First-principles data

| crystal | space group | functional | result |
|---|---|---|---|
| CuBe₂GaSe₄ | I4̄2m | DFT (r2SCAN) | volume of the conventional unit cell 310.6 Å³; number of formula units Z 2; volume per atom 19.41 Å³ |
| SnCdTeSe | C2 | DFT (PBE) | volume of the conventional unit cell 459.4 Å³; number of atoms in the cell 16; volume per atom 28.71 Å³ |
| LiAgN2O4 | Cm | DFT (PBE) | volume of the conventional unit cell 207.9 Å³; number of atoms in the cell 16 |
| Ba₂AgMg₄Al₃ | P4̄m2 | HSEsol | volume of the conventional unit cell 269.4 Å³; number of atoms in the cell 10 |
| GaAs (gallium arsenide) | P4₂/mnm | WC | volume of the conventional unit cell (8 atoms) 194.6 Å³; volume per atom 24.33 Å³ |
| Nb₃MoC₄ | R3̄m | PET-MAD-S 1.6 (machine-learned potential) | volume of the conventional unit cell (hexagonal axes) 266.7 Å³; number of formula units Z 3 |
| B2 PtAl | Pm-3m | DFT (PBE) | volume of the conventional unit cell 29.59 Å³; number of formula units Z 1; volume per atom 14.80 Å³ |
| LaYGaZn | F4̄3m | DFT (PBEsol) | volume of the conventional unit cell (16 atoms) 380.5 Å³ |